Simulation summary

At the HSE06 level, CuAu-I ordered InGaAs2 (space group P-4m2) shows a N_v*K* for holes (HSE06) of 0.7, a m_h* in the lightest direction (HSE06) of 0.36 m_0, a m_h* in the heaviest direction (HSE06) of 0.50 m_0, a smallest HSE06-calculated vertical energy distance from the hole band to the next band near the VB edge of 0.08 eV, an assured N_v*K* for holes (HSE06) of 0.7 and an assured HSE06 hole DOS effective mass of 0.31 m_0.